Within MACE-MPA-0 (machine-learned potential), GaAlNP in Pmc21 is found to have a volume of the conventional unit cell of 123.5 Å³ and a number of formula units Z of 2.
Within DFT-PBEsol, LuLaRu6Si4 in P6/mmm is found to have a unit cell volume (12 atoms) of 191.7 Å³.
MgPd4Au3 in I4/mmm was studied in DFT-r2SCAN, where its conventional cell volume (Z = 2) equals 255.4 Å³.
In3AlAs4 in P-43m was studied in DFT-HSE06, where its volume of the conventional unit cell equals 215.4 Å³ and its number of formula units Z equals 1.
KCN in Pmmn was studied in DFT-PBE, where its unit cell volume (6 atoms) equals 141.6 Å³.
Within PET-MAD-S 1.6 (machine-learned potential), lonsdaleite Ge is found to have a conventional cell volume of 92.12 Å³, a number of atoms in the cell of 4 and a volume per atom of 23.03 Å³.
Within rVV10, HfTaW6S12Se4 in Imm2 is found to have a unit cell volume (Z = 2) of 951.5 Å³.
Within DFT-PBEsol, InGa2N3 in C222_1 is found to have a volume of the unit cell of 302.8 Å³ and a number of atoms in the cell of 24.